Calculated properties

intermetallic Ta₈Mn in #139 | r2SCAN, for the best-conducting or the mean polarisation (remark: above a zero of ε1 at 1.86 eV that is too damped to count) | energy of the lowest plasmon for the best-conducting or the mean polarisation 22.12 eV
cesium vanadium oxide (Cs₂V₅O₁₃) in #107, neutral vacant Cs site, 40-atom cell | r2SCAN+rVV10 | net spin moment of the cell 1 μB | largest spin moment on one atom 0.306 μB
BaSc2Te4 in Pnma | r2SCAN | electronic permittivity by r2SCAN 9.30
magnesium ruthenium phosphide (Mg₃Ru₅P₄) in #6 | r2SCAN | unscreened plasma energy of free electrons 2.32 eV | least unscreened plasma energy over polarisations 1.87 eV | lowest plasmon 21.46 eV | sunlight absorbed by an opaque piece 48 % | daylight through a 10 nm film 23 % | width of hyperbolic range 0.00 eV
SrScPd2Al in I-4m2 | HSE06 | theoretical band gap 0.0 eV
manganese tantalum vanadium oxide (MnTaVO₆) in #163 | HSE06 | theoretical band gap 2.1 eV
YGaI₂Cl₂ in #2, +2% biaxial strain in the (001) plane | r2SCAN+rVV10 (remark: doubtful) | mean electron effective mass 1.34 electron masses
WPt8 in I4/mmm | r2SCAN | density of states within about 0.2 eV of the Fermi level 0.864 states/eV per atom